At the AM05 level, a barium atom occupying a strontium lattice site in tetragonal CuSrO<sub>2</sub> (1 in 8) shows a density of states within about 0.4 eV of the Fermi level of 0.286 states/eV per atom.
At the HSE06 level, monoclinic Ba-Eu-Cu-Al compound Ba<sub>2</sub>EuCu<sub>6</sub>Al<sub>3</sub> [#12] (remark: doubtful) shows a density of states within about 0.4 eV of the Fermi level of 0.463 states/eV per atom.
At the PBEsol level, a neutral vacant vanadium site in rhombohedral Zr<sub>2</sub>Ti<sub>2</sub>VC<sub>5</sub> (zirconium titanium vanadium carbide) [#166] (40-atom cell) shows a density of states within about 0.4 eV of the Fermi level of 0.286 states/eV per atom.
According to HSE06, a platinum atom occupying an iron lattice site (site 3 of 4) in monoclinic Mg-Nb-Fe compound Mg<sub>3</sub>NbFe<sub>8</sub> [#8] (1 in 24) has a density of states within about 0.4 eV of the Fermi level of 0.435 states/eV per atom, a spin polarisation near the Fermi level of -17.14 %, a net spin moment of the cell of 58.63 μB and a largest spin moment on one atom of 3.151 μB.
At the PBEsol level, orthorhombic Hf<sub>2</sub>ZrNi<sub>4</sub>Si<sub>4</sub> (hafnium zirconium nickel silicide) [#71] (+2% uniaxial strain along [001]) shows a density of states within about 0.4 eV of the Fermi level of 0.394 states/eV per atom, an energy relative to the unstrained cell of 5.510 meV/atom and a uniaxial stress, positive in tension of 6.062 GPa.
At the PBEsol level, monoclinic ordered In<sub>0.75</sub>Al<sub>0.25</sub>Sb [#10] shows a density of states within about 0.4 eV of the Fermi level of 0.566 states/eV per atom and an energy relative to the C2/m order with 42% unlike pairs of 3.320 meV/atom.
At the rev-vdW-DF2 level, tetragonal In<sub>3</sub>S<sub>4</sub> (indium sulfide) [#141] shows a density of states within about 0.4 eV of the Fermi level of 0.329 states/eV per atom.
At the optB88-vdW level, a gold atom occupying a platinum lattice site in hexagonal TiPtSi (titanium platinum silicide) [#186] (1 in 12) shows a density of states within about 0.4 eV of the Fermi level of 0.478 states/eV per atom.
At the rev-vdW-DF2 level, trigonal Pt-Al compound Pt<sub>2</sub>Al<sub>3</sub> [#164] shows a density of states within about 0.4 eV of the Fermi level of 0.184 states/eV per atom.
At the HSEsol level, a neutral vacant iridium site in hexagonal Hf-Ir-Au compound Hf<sub>3</sub>Ir<sub>2</sub>Au<sub>3</sub> [#189] (24-atom cell) shows a density of states within about 0.4 eV of the Fermi level of 0.421 states/eV per atom.
At the PBEsol level, tetragonal Mn<sub>4</sub>CrSi<sub>3</sub> (manganese chromium silicide) [#140] shows a density of states within about 0.4 eV of the Fermi level of 0.993 states/eV per atom, a spin polarisation near the Fermi level of -0.51 % and a largest spin moment on one atom of 1.061 μB.
According to HSE06, orthorhombic WNbTa<sub>6</sub>C<sub>4</sub>N<sub>4</sub> [#42] (+2% uniaxial strain along [010], other dimensions held) has a density of states within about 0.4 eV of the Fermi level of 0.352 states/eV per atom.
At the r2SCAN+rVV10 level, a neutral vacant indium site in hexagonal Ca-Mg-In compound Ca<sub>3</sub>Mg<sub>3</sub>In<sub>2</sub> [#189] (24-atom cell) shows a density of states within about 0.4 eV of the Fermi level of 0.661 states/eV per atom.
According to HSE06, orthorhombic IrCoRu<sub>2</sub>Mo<sub>2</sub>Si<sub>6</sub> [#42] (+2.4% shear strain between [010] and [001]) has a density of states within about 0.4 eV of the Fermi level of 0.324 states/eV per atom, an energy relative to the unstrained cell of 0.938 meV/atom and a shear stress of 0.910 GPa.
At the MVS level, monoclinic GaAl<sub>2</sub>In<sub>3</sub>N<sub>5</sub>As [#8] (-1% uniaxial strain along [010]) shows a density of states within about 0.4 eV of the Fermi level of 0.070 states/eV per atom.
At the PBEsol level, tetragonal ZrHfGe<sub>2</sub>Se<sub>8</sub> [#82] shows a density of states within about 0.4 eV of the Fermi level of 0.283 states/eV per atom.
At the SOGGA11 level, monoclinic ordered Mo<sub>0.5</sub>W<sub>1.5</sub>S<sub>3</sub> [#6] shows a density of states within about 0.4 eV of the Fermi level of 0.357 states/eV per atom and an energy of mixing from Mo2S3 and W2S3 in the P21/m structure of -8.541 meV/atom.
At the HSE06 level, a gold atom occupying a palladium lattice site (site 3 of 4) in tetragonal Hf-Pd-Zn compound HfPd<sub>9</sub>Zn<sub>2</sub> [#123] (1 in 18) shows a density of states within about 0.4 eV of the Fermi level of 0.529 states/eV per atom.
At the vdW-DF2 level, tetragonal Mn-Pd-Pt-Ni compound MnPd<sub>2</sub>Pt<sub>2</sub>Ni<sub>3</sub> [#129] (2 + 2 superlattice) shows a density of states within about 0.4 eV of the Fermi level of 1.335 states/eV per atom, a spin polarisation near the Fermi level of -11.14 % and a largest spin moment on one atom of 3.369 μB.
At the r2SCAN level, monoclinic Nb-V-Ru compound NbVRu [#8] shows a density of states within about 0.4 eV of the Fermi level of 0.851 states/eV per atom, a highest zone-centre vibration of the computed cell of 315.9 cm⁻¹ and an energy of mixing from V2Ru and Nb2Ru in the I4/mmm structure of 42.08 meV/atom.
According to LDA, rhombohedral Y-Rh-Au compound Y<sub>2</sub>Rh<sub>3</sub>Au [#166] has a density of states within about 0.4 eV of the Fermi level of 0.806 states/eV per atom.
According to r2SCAN+SOC, neutral antisite tantalum on the niobium sublattice in monoclinic TaNb<sub>4</sub>Si<sub>3</sub> (tantalum niobium silicide) [#15] (32-atom cell) has a density of states within about 0.4 eV of the Fermi level of 0.504 states/eV per atom.
According to BEEF-vdW, neutral antisite nitrogen on the carbon sublattice in cubic HfTi<sub>3</sub>CN<sub>3</sub> [#221] (32-atom cell) has a density of states within about 0.4 eV of the Fermi level of 0.404 states/eV per atom.
At the optB88-vdW level, hexagonal niobium dioxide [#194] shows a density of states within about 0.4 eV of the Fermi level of 0.675 states/eV per atom.